Simulation summary

compound; space group; system; method; result
PdNbTi2; Fm-3m, No. 225; -; r2SCAN+SOC; formation enthalpy -0.26 eV per atom
SrIrSbO6; P-31c; -; r²SCAN; "elastic modulus c11 223 GPa; elastic modulus c12 120 GPa; elastic modulus c13 58.4 GPa; elastic modulus c33 102 GPa; elastic modulus c44 40.0 GPa; elastic modulus c15 15.1 GPa"
In5Hf6Sb; Cmmm, No. 65; -; r²SCAN; "partial DOS of Hf 5d states at E_F per eV and Hf atom 0.73; partial DOS of In 5s states at E_F per eV and In atom 0.035; partial DOS of In 5p states at E_F per eV and In atom 0.16; partial DOS of Sb 5s states at E_F per eV and Sb atom 0.049; partial DOS of Sb 5p states at E_F per eV and Sb atom 0.18"
InSe(0001) (P63/mmc)/SrAl4O7(110) interface, lattice match 2; -; -; r2SCAN+rVV10; "interfacial work of separation 0.401 J m-2; minimum atom–atom distance between film and substrate 2.60 Å; interface dipole potential step ΔV -0.298 eV"
trirutile magnesium tantalate; -; Ta_i; r2SCAN with HSE06 band edges; "(+5/+3) thermodynamic transition level above the valence band edge 3.24 eV; (+5/+3) thermodynamic transition level below the conduction band edge 1.17 eV; (+1/0) thermodynamic transition level above the valence band edge 3.72 eV; (+1/0) thermodynamic transition level below the conduction band edge 0.69 eV"
Cr2AgK3O8; P-3m1, No. 164; -; r2SCAN with spin–orbit coupling; r²SCAN energy gap with spin-orbit interaction 2.40 eV
CaHfO3 (calcium hafnate); Imma, No. 74; -; HSE06; "calculated widest band gap in the vicinity of the Fermi level 5.716 eV; calculated energy gap between occupied and unoccupied states 5.716 eV"
Ba8Mn3N8; C2/m; -; r²SCAN; "5p-projected electron count per Ba site in the occupied bands 6.0; E_F-referenced center of mass of the occupied Ba 5p partial DOS -13.58 eV; 3d-projected electron count per Mn site in the occupied bands 5.3; E_F-referenced center of mass of the occupied Mn 3d partial DOS -3.11 eV; 2p-projected electron count per N site in the occupied bands 4.4; E_F-referenced center of mass of the occupied N 2p partial DOS -3.09 eV"